With r²SCAN, we obtain for orthorhombic BeInPO4 (space group Pna21) a P–O nearest-neighbor distance of 1.53 angstrom, a Be–O nearest-neighbor distance of 1.61 angstrom and an In–O nearest-neighbor distance of 2.46 angstrom.
With r2SCAN+rVV10, we obtain for monoclinic TlCuHgBr4 (space group P21/m) an average QTAIM charge of Tl of 0.73 e, an average QTAIM charge of Cu of 0.59 e, an average QTAIM charge of Hg of 0.65 e and an average QTAIM charge of Br of -0.49 e.
With r²SCAN, we obtain for tetragonal CaAg4Al8Si (space group P4mm) a net magnetization of 0.00 Bohr magnetons per atom.
With r2SCAN+rVV10 with HSE06 band edges, we obtain for a substitutional O impurity at the As site in tetragonal AgAl3As2Te2 (space group P-4m2) (in the growth regime where the defect forms most readily) an E_f(q = +1, E_F = E_VBM) of 2.62 eV and an E_f(q = -1, E_F = E_VBM) of 3.60 eV.
With r²SCAN, we obtain for monoclinic Ti5Cu2Ga5 (space group C2/m) a log-log slope of magnetic moment versus volume of 3.10 and a bulk modulus under hydrostatic loading of 124 GPa.
With r²SCAN, we obtain for the (311) surface of AlCr5Se8 (space group F-43m) (ending in Cr (out of 3 Cr) over 2 Se (out of 3 Se) and Cr) a work function Φ of 4.26 eV.
Calculations on CmHCl2 (space group R3m) with r2SCAN+rVV10 yield a ΔE_hull of 0.0 meV atom⁻¹, an atomization energy per atom of 4.28 eV atom⁻¹, a mass density of 6.41 g/cm³, a total magnetic moment of 0.00 μB per formula unit and a ΔH_f (incl. SOC) of -1.983 eV atom⁻¹.
With r2SCAN+rVV10, we obtain for tetragonal cesium hydrogen sulfide (space group I4/m) a splitting of the top two valence bands of 0.03 eV.
With r2SCAN+U, we obtain for monoclinic Li4Cu3Mn(PO4)4 (space group Pm) a Mn-site V_zz of 3.98 ×10²¹ V/m², an asymmetry parameter η of the Mn EFG tensor of 0.34, an unsigned quadrupole coupling constant (QCC) of Mn of 31.7 MHz and a Mn NQR frequency ν_NQR (highest line) of 9.32 MHz.
With r2SCAN+U, we obtain for monoclinic Cs2CrCl5·4H2O (space group C2/c) a B/G ratio of 1.80, a longitudinal wave velocity of 3.12 km s⁻¹, a transverse elastic wave velocity v_t of 1.76 km s⁻¹, a v_m of 1.96 km s⁻¹, a Debye temperature (Θ_D) of 222 K and a minimum lattice thermal conductivity of 0.54 W m-1 K-1.
With r2SCAN with HSE06 band edges, we obtain for Sb vacancy in FeSbSe (space group P21/c) (in the growth that favours it most) (remark: further charges may be stable) an E_f(q = +2, E_F = E_VBM) of 0.48 eV, an E_f(q = 0, E_F = E_VBM) of 1.78 eV, an E_f(q = -1, E_F = E_VBM) of 2.62 eV, an E_f(q = -2, E_F = E_VBM) of 3.33 eV and an E_f(q = -3, E_F = E_VBM) of 4.58 eV.
With GGA-PBEsol, we obtain for NaMg5 (space group P6/mmm) a lowest optical phonon frequency at Γ (imaginary shown as negative) of -69.57 1/cm.
With TASK, we obtain for trigonal Ac2SiCl2 (space group P-3m1) (remark: doubtful) a hole effective mass (harmonic mean over directions) of 1.427 m0.
With HSE, we obtain for a random alloy of Pt0.75Pd0.25S (space group P42/m) a computed band-gap energy of 1.05 eV.
Calculations on cubic Si(111) with a WC-type MoP(10-10) overlayer with r2SCAN+rVV10 yield a shortest interatomic distance across the interface of 2.26 angstrom and an interface dipole of 0.743 eV.
With PBEsol+D3(BJ), we obtain for trigonal Ca2Al2Se5 (space group P-3m1) an electron effective mass m* of 0.19 m0.
With r²SCAN, we obtain for rhombohedral GdYIr3Ga (space group R3m) (at 12 GPa) a lowest optical phonon frequency at Γ (imaginary shown as negative) of 58.45 1/cm.
With HSE, we obtain for rock-salt yttrium(III) nitride (space group Fm-3m) (+1.2% [001]/[110] shear strain) a lowest optical phonon frequency at Γ (imaginary shown as negative) of 201.9 1/cm.
Calculations on oxammite ((NH4)2C2O4·H2O) with r2SCAN+SOC yield a r²SCAN bandgap including SOC of 3.78 eV.
With r2SCAN+SOC, we obtain for electrons in Ba6SrZr(BO3)6 (space group R-3) (remark: The electrons are so heavy that they may hop rather than move in bands, which the calculation assumes) a thermopower at 300 K for a doping level of 1e+18 cm⁻³ of -723 μV K⁻¹, a thermopower at 300 K for a doping level of 1e+19 cm⁻³ of -525 μV K⁻¹, a thermopower at 300 K for a doping level of 1e+20 cm⁻³ of -328 μV K⁻¹ and a thermopower at 300 K for a doping level of 1e+21 cm⁻³ of -142 μV K⁻¹.
Calculations on TiNbP (space group Pnma) with r²SCAN yield a bulk modulus of 193 GPa.
With r²SCAN, we obtain for cubic TmNiSb (space group F-43m) a highest polar longitudinal optical phonon frequency of 197 1/cm.
With r²SCAN, we obtain for tetragonal Cu4SiP8 (space group I41/a) a Cu-site V_zz of 3.93 ×10²¹ V/m², an asymmetry parameter η of the Cu EFG tensor of 0.28, an unsigned quadrupole coupling constant (QCC) of Cu of 20.9 MHz, a Cu NQR frequency ν_NQR (highest line) of 10.6 MHz, a Si-site V_zz of -0.158 ×10²¹ V/m² and an asymmetry parameter η of the Si EFG tensor of 0.00.
With r²SCAN, we obtain for orthorhombic NbMoRhIr (space group Pmmm) a computed band-gap energy of 0.00 eV.